Simulation summary

Np3Tl (Pm-3m, no. 221)
functional: PET-OMat-S (machine-learned potential)
unit cell volume: 101.2 Å³
number of atoms in the cell: 4
volume per atom: 25.31 Å³